Calculated properties

crystal	symmetry	case	theory	result
GdCu4Ag	F-43m	-	DFT-r2SCAN	E above hull 0.0 meV per atom; crystal binding energy relative to isolated atoms 3.94 eV per atom; electronic density of states at the Fermi level N(E_F) 0.46 per eV per atom; unrenormalised electronic heat capacity coefficient 6.42 mJ/(mol K²); mass density 9.58 g/cm^3
TaTiB4	P6/mmm	-	PBEsol+DMFT	γ 3.468 mJ/(mol K²)
Cu3CdZn2S6	P3m1	-	PBEsol+DMFT	γ 14.89 mJ/(mol K²)
TiPt8	I4/mmm	(100) surface, 4.1 Å slab	PBEsol+DMFT	γ 44.442 mJ/(mol K²)
Mg2CdSeS2	Cmc2_1	-	r2SCAN+rVV10, harmonic, at constant volume	harmonic heat capacity at 298 K by r2SCAN 135.6 J/(mol K)
BaRh2GaAs	I4mm	(100) plane strained biaxially by +1%	PBEsol+DMFT	γ 3.455 mJ/(mol K²)
Ni5Ge	Cmmm	(100) surface, 5.3 Å slab	PBEsol+DMFT	γ 80.40 mJ/(mol K²)
Ba3O2(O2)	C2/m	-	PET-MAD, harmonic, on a structure that the potential relaxed and DFT didn't	upper-to-lower edge frequency ratio of the lowest phonon band gap (machine-learning potential, 1 if no gap) 2.42; ZPE (MLIP) 38.7 meV per atom; MLIP vibrational entropy S_vib at 298 K 233.8 J/(mol K)